[r2SCAN+U] Ra4NiRe2O12 in R-3m, #166: net magnetization = 0.11 Bohr magnetons per atom
[r2SCAN+rVV10] La5InTe4 in I4/m, #87: interband ε_2 averaged over 800–2500 nm = 15
[r²SCAN] Ni3Te2 in Ibam, #72: theoretical band gap = 0.00 eV
[r²SCAN] Co7Ga3 in C2/m, #12: Co 3d partial density of states at the Fermi level per eV per Co atom = 0.55, Ga 4s partial density of states at the Fermi level per eV per Ga atom = 0.034, Ga 4p partial density of states at the Fermi level per eV per Ga atom = 0.18
[r2SCAN with HSE06 band edges] SrSc2S4 in Pnma, #62, zirconium-for-scandium substitution, site 4c at 0.08 0.25 0.9, in the growth that favours it most (remark: further charges may be stable): formation energy E_f of the defect with charge +1 for a Fermi level at the top of the valence band = -1.82 eV, formation energy E_f of the defect with charge -1 for a Fermi level at the top of the valence band = 3.11 eV
[r²SCAN] Zr5AgIn4 in P4/mmm: number of 4d electrons per zirconium atom in filled states = 3.1, barycentre of the filled part of the Zr 4d band referenced to the Fermi energy = -1.59 eV, number of 4d electrons per silver atom in filled states = 9.7, barycentre of the filled part of the Ag 4d band referenced to the Fermi energy = -5.29 eV, number of 5s electrons per indium atom in filled states = 1.1, barycentre of the filled part of the In 5s band referenced to the Fermi energy = -6.19 eV
[r²SCAN] BaTiSeS2 in C2221, #20: barycentre of the filled part of the S 3p band referenced to the Fermi energy = -2.71 eV
[r²SCAN] CrNb2Se4(100) slab in C2/m, #12, terminated by half a plane of Cr over Se: on-site magnetic moment μ of the outermost Cr atoms = 3.59 μ_B
[r²SCAN] ordered Y2Mg0.5Zn0.5Ag in R-3m, #166: mean atomic volume = 24.4 Å³/atom
[r²SCAN] Ca5As4P4 in C2/m: E_hull = 0.0 meV atom⁻¹, atomisation energy per atom = 3.77 eV/atom, crystal density = 3.34 g/cm³
[r²SCAN] BaNiAuGa2 in P4/nmm, #129: imaginary dielectric function ε_2 (interband only) at 0.5 eV = 50, imaginary dielectric function ε_2 (interband only) at 0.75 eV = 46, imaginary dielectric function ε_2 (interband only) at 1 eV = 36, imaginary dielectric function ε_2 (interband only) at 1.25 eV = 27, imaginary dielectric function ε_2 (interband only) at 1.5 eV = 27, imaginary dielectric function ε_2 (interband only) at 2 eV = 14
[r²SCAN] TbAgAs2 in Pnma, (001) surface, ending in TbAgAs over As: γ_surf = 1.21 J m-2